With Ziman's formula (on r2SCAN's electron-phonon coupling, with PBEsol's spin-orbit correction), we obtain for Y3P2Te (P-3m1) a phonon-limited TCR at room temperature (r2SCAN, including any SOC correction) of 0.377 % per K.

Calculations on RuTe2O6 (P21/c) (600 K) with DFT (r2SCAN) yield a lattice thermal conductivity along the a axis of 3.3 W/(m K), a LTC along the b-axis of 1.4 W/(m K) and a LTC along the c-axis of 2.1 W/(m K).

Calculations on Heusler Rh2MnGe (Fm-3m) with DFT (r2SCAN) yield a per-atom electron population of the occupied Ge(4p) states of 2.9 and a DOS-weighted average of E − EF over occupied Ge 4p states of -4.93 eV.

With r2SCANh, we obtain for the lead zirconium titanium oxide Pb16ZrTi7O32 (Cm) a net magnetic moment μ of 0.0 μ_B/atom.

Calculations on intermetallic Co13Ga3 (Amm2) with DFT (r2SCAN) yield a C44 of 145 GPa, a C55 of 125 GPa and a C66 of 137 GPa.

Calculations on GeS (P63mc) with r2SCAN+rVV10 yield an energy spacing of the two uppermost valence bands of 2.03 eV.

Calculations on La4P3O4 (Amm2) with DFT (r2SCAN) yield a plasma frequency ωp of 1.57 eV, an rms Fermi velocity ⟨v_F²⟩^(1/2) of 5.34 ×10⁵ m/s, a λ × ρ0 of 106 ×10⁻¹⁶ Ω m², a smallest principal plasma frequency of 0.21 eV, a largest principal value of ωp of 2.69 eV and a ρλ product along the best axis of 36.2 ×10⁻¹⁶ Ω m².

With r2SCAN+rVV10 with HSE06 band edges, we obtain for Im-3 IrAs3(100) covered by Im-3m Na(100) (remark: this method failed a lab check: a barrier's change between two metals on one substrate) a Schottky barrier height for electrons of 1.07 eV and a Schottky barrier height for holes of -0.338 eV.

With DFT (LDA), we obtain for intermetallic TaPd (Pm-3m) (remark: without LO-TO splitting) an ω_max(Γ) of 103 1/cm.

With DFT (r2SCAN), we obtain for intermetallic Mg7In12Sn (R-3) a minimum magnesium–indium bond distance d_min of 2.97 angstrom and a minimum magnesium–tin bond distance d_min of 3.06 angstrom.

With Boltzmann equation in r2SCAN+U, we obtain for FeVMoO7 (P-1) a coherence fraction κC/κL at room temperature (r2SCAN+U, BTE) of 36.47 % and a mean phonon Γ/ω at room temperature (r2SCAN+U BTE) of 5.79 %.

Calculations on the strontium phosphide SrP5 (P21/m) with DFT (r2SCAN) yield an imaginary part of the interband dielectric function at 3 eV of 6.3 and an imaginary part of the interband dielectric function at 5 eV of 11.

Calculations on C20H20S2 (P-1) with r2SCAN+rVV10 yield a C45 of 5.9 GPa, a C46 of -4.7 GPa and a C56 of -5.2 GPa.

Calculations on the nickel copper silicide Ni2CuSi (I4/mmm) with DFT (r2SCAN) yield a calculated density of 8.092 g/cm^3, an average nearest-neighbor distance of 2.438 angstrom, a unit cell dimension a of 3.630 angstrom, a c of 6.511 angstrom and a mean bond length between the Si site and its 12 nearest neighbours of 2.481 angstrom.

With DFT (r2SCAN), we obtain for Y3Pd2In4 (P-6) a real part of the dielectric constant at a wavelength of 633 nm of 3.0 and an ε2 at 633 nm of 20.

Calculations on Sc2CoAgGa4 (Amm2) with DFT (r2SCAN) yield a ρ × λ (worst axis) of 29.6 ×10⁻¹⁶ Ω m².